Calculated properties

## FrAlCr2O8 in P-3m1
r²SCAN+U results
energy above hull: 0.0 meV/atom
density: 3.90 g/cm³
formation energy with spin-orbit coupling: -2.152 eV/atom